formula, symmetry, theory, mean Li on-site force constant [N/m], mean Ca on-site force constant [N/m], mean Sb on-site force constant [N/m]
orthorhombic CaLiSb, Pnma, r²SCAN, 42, 60, 81